Simulation summary

compound; symmetry; functional; result
ordered TiSe0.5S0.5; P-3m1, trigonal; DFT (r2SCAN); "unit cell volume 255.5 Å³; number of atoms in the cell 16; volume per atom 15.97 Å³"
SrSmAlO4; I4mm, tetragonal; DFT (r2SCAN); unit cell volume (Z = 2) 169.7 Å³
Ba2ZrSnO6; Fm-3m, cubic; SevenNet-l3i5+D3(BJ) (machine-learned potential); "unit cell volume 590.1 Å³; number of atoms in the cell 40; volume per atom 14.75 Å³"
Sr6CaH12; R-3, rhombohedral; DFT (r2SCAN); "unit cell volume (hexagonal axes) 1025 Å³; number of formula units Z 3"
BaSrZr2O6; Amm2, orthorhombic; DFT-PBE; "unit cell volume 297.0 Å³; number of formula units Z 2; volume per atom 14.85 Å³"
beta-ZrSi; Cmcm; DFT (r2SCAN); "unit cell volume 140.9 Å³; number of atoms in the cell 8"
GaB2NAs2; P3m1, trigonal; DFT-PBEsol; unit cell volume (Z = 1) 78.36 Å³
hafnium molybdate; P-3m1, trigonal; HSE06+D3; "unit cell volume 179.5 Å³; number of formula units Z 1; volume per atom 16.32 Å³"
Cu2NiO3; C2/m, monoclinic; DFT (r2SCAN); unit cell volume (24 atoms) 231.1 Å³
okayamalite (Ca2B2SiO7); -; DFT (r2SCAN); "unit cell volume (24 atoms) 242.5 Å³; volume per atom 10.10 Å³"
palladium monosilicide; P4/nmm, tetragonal; MACE-MPA-0 (machine-learned potential); "unit cell volume 56.42 Å³; number of formula units Z 2"
cesium hydrogen sulfide; R3m, rhombohedral; r²SCAN+SOC; "unit cell volume (hexagonal axes) 280.0 Å³; number of atoms in the cell 9; volume per atom 31.11 Å³"
B11 TiAg; -; PET-OMat-S (machine-learned potential); unit cell volume (Z = 2) 69.93 Å³
TaPb2; P6222, hexagonal; DFT-PBEsol; "unit cell volume 202.8 Å³; number of formula units Z 3"
MgZrIn; P4/nmm; DFT (r2SCAN); unit cell volume (Z = 2) 135.8 Å³
RhS2O6F2; P-1, triclinic; r²SCAN+rVV10; unit cell volume (11 atoms) 145.9 Å³
HfAl; Fm-3m, cubic; DFT (r2SCAN); unit cell volume (Z = 4) 167.0 Å³
GdCo2B2; I4/mmm; DFT (r2SCAN); "unit cell volume 120.0 Å³; number of atoms in the cell 10"
cubic sodium chlorate; -; BEEF-vdW; "unit cell volume (Z = 4) 303.8 Å³; volume per atom 15.19 Å³"
Cd5ZnSe4Te2; P3m1, trigonal; DFT-PBEsol; unit cell volume (12 atoms) 350.1 Å³
Ho2W3O12; R-3c, rhombohedral; DFT (r2SCAN); "unit cell volume (hexagonal axes) 2207 Å³; number of formula units Z 6"
Pd8Cd; I4/mmm, tetragonal; DFT-PBEsol; "unit cell volume 269.0 Å³; number of formula units Z 2"
Pt2PdNi3; P2/m, monoclinic; EAM (force field); "unit cell volume 76.23 Å³; number of formula units Z 1; volume per atom 12.71 Å³"
hcp rhenium; -; rev-vdW-DF2; "unit cell volume 29.48 Å³; number of atoms in the cell 2"
HfPt2Ge3; Pm, monoclinic; hybrid DFT (HSE06); "unit cell volume (Z = 1) 114.0 Å³; volume per atom 19.00 Å³"
B2 thallous bromide; -; rSCAN; "unit cell volume 63.63 Å³; number of formula units Z 1; volume per atom 31.82 Å³"
ordered In0.8Al0.2Sb; R3m, rhombohedral; BLYP+D3; "unit cell volume (hexagonal axes) 1074 Å³; number of atoms in the cell 30"
Sc4LiCu2Zn; R-3m; PET-MAD-S 1.6 (machine-learned potential); unit cell volume (hexagonal axes, 24 atoms) 425.8 Å³
Al2SbAs; R3m; DFT-PBE; "unit cell volume (hexagonal axes) 321.0 Å³; number of formula units Z 3"
H4NiO2F2; C2/m, monoclinic; r²SCAN+rVV10; "unit cell volume (18 atoms) 139.2 Å³; volume per atom 7.735 Å³"
RbAgTe; Pmma, orthorhombic; DFT (r2SCAN); "unit cell volume 226.3 Å³; number of atoms in the cell 6"
Li3La3InSi2; P-62m, hexagonal; DFT (r2SCAN); unit cell volume (Z = 1) 225.3 Å³